Crystal; Space group; Case; Functional; Remark; Result
Sr2Ag3ZnAl4; C222; -; N12; -; density of states within about 0.4 eV of the Fermi level 0.469 states/eV per atom
Al2SbAs; P-4m2; -; r²SCAN+rVV10; -; "mean Bader basin volume (Al) 8.6 Å³; mean Bader basin volume (Sb) 46.1 Å³; mean Bader basin volume (As) 39.9 Å³"
AgScHfS4; Imma; conduction electrons; r²SCAN+SOC; The undoped crystal's own electrons and holes change the coefficient by 10 μV/K or more up to 10¹⁸ per cm³ at 900 K, and the second set's often at heavier doping and lower temperature too. Those values hang on the gap, and on giving electrons and holes the same relaxation time. r2SCAN usually makes a gap too narrow. HSE06 gives these bands a gap of 1.55 eV; "highest power factor over relaxation time (300 K) 7.9 ×10¹⁰ W/(m K² s); highest power factor over relaxation time (600 K) 26 ×10¹⁰ W/(m K² s); highest power factor over relaxation time (900 K) 48 ×10¹⁰ W/(m K² s)"
La5CoSn; P4/mmm; biaxially strained by -3.6% in the (001) plane; HSE06; -; calculated band gap 0.00 eV
LiRuO2; Pnnm; -; r2SCAN; -; "reflectance (450 nm) 40 %; reflectance (550 nm) 45 %; reflectance (633 nm) 50 %; reflectance (650 nm) 50 %"
Ti3GeN2; P63/mmc; C at infinite dilution; r2SCAN; -; "heat of solution of C on N's site -0.88 eV; heat of solution of C on N's site at saturation -0.04 eV; change of volume by one atom of C on N's site 2.2 Å³"
BaAg2GeSeS3; P1; (11-1) surface, ending in Ag over SeS, from the bulk band edges; HSE06; -; surface ionization energy 5.00 eV
L10 VPt; -; biaxially strained by +4.5% in the (100) plane, cell otherwise fixed; LDA; -; "density of states within about 0.2 eV of the Fermi level 0.804 states/eV per atom; mean Fermi velocity 4.185 10⁵ m/s; energy relative to the unstrained cell 106.9 meV/atom; mean in-plane stress, positive in tension 25.25 GPa"
NiCuAl; Pnma; -; r2SCAN; -; "mean Bader charge (Ni) -1.07 e; mean Bader charge (Cu) -0.68 e; mean Bader charge (Al) 1.75 e"
Zr5Co4Ru; P4/mmm; -; r2SCAN; -; "permittivity at 633 nm (ε1) 8.1; permittivity at 633 nm (ε2) 17"
TbNb6Sn6; P6/mmm; -; r2SCAN; -; "states at the Fermi level per eV per atom of its element (Tb 5d) 0.11; states at the Fermi level per eV per atom of its element (Nb 4d) 0.27; states at the Fermi level per eV per atom of its element (Sn 5s) 0.009; states at the Fermi level per eV per atom of its element (Sn 5p) 0.063"
CrNi2Si3; Pmc21; -; r2SCAN; -; "unscreened plasma energy of free electrons 3.32 eV; least unscreened plasma energy over polarisations 1.86 eV; lowest plasmon 20.98 eV; sunlight absorbed by an opaque piece 52 %; daylight through a 10 nm film 26 %; width of hyperbolic range 0.17 eV"
Na3Pa2PuTe6; C2/m; -; r²SCAN+rVV10; -; largest spin moment within a sphere 5.28 μB
Cu3GeSe2S2; Fmm2; -; r2SCAN; metallic, and in good metals electrons carry most of the heat; "bulk over shear modulus 2.65; longitudinal sound speed 4.78 km/s; transverse sound speed 2.40 km/s; mean sound speed 2.69 km/s; Debye temperature 298 K; minimum lattice thermal conductivity 0.74 W/(m K)"
Hf4N3S; P63/mmc; -; r2SCAN; -; volume 12.9 Å³ per atom
Rb3PrAc2Se6; C2/m; -; r²SCAN+rVV10; -; "electrons per atom (filled shells, Se 4p) 4.8; band centre from the valence band top (filled shells, Se 4p) -1.00 eV"
Ag2ZnGa3; Pmm2; -; r2SCAN; -; "width of hyperbolic range 0.00 eV; mean interband ε2 from 800 to 2500 nm 81"
Cd9O2S7; P-4m2; -; r²SCAN+rVV10; -; magnetic moment 0.00 μB per atom
Mn4FeC2; C2; -; r2SCAN; -; "elastic constant (C44) 115 GPa; elastic constant (C55) 112 GPa; elastic constant (C66) 34.6 GPa; elastic constant (C15) -14.7 GPa; elastic constant (C25) -2.2 GPa; elastic constant (C35) 3.4 GPa"
F-43m BeTe(110) on Pnma LaScO3(100); -; -; r²SCAN+rVV10; -; "work of separation 1.72 J/m²; shortest distance across 1.54 Å; interface dipole 1.58 eV"
Ti2Cu3Al; P63/mmc; -; r2SCAN; -; bulk modulus 140 GPa
GdYO2Br2; P4mm; -; r²SCAN+rVV10; -; calculated least direct gap 4.49 eV
InB2N3; P63/m; -; LDA; -; hole mass (harmonic mean over directions) 1.629 m_e
CdFeRh4Al2; P4/mmm; -; PBEsol; without LO-TO splitting; highest zone-center phonon 334 cm⁻¹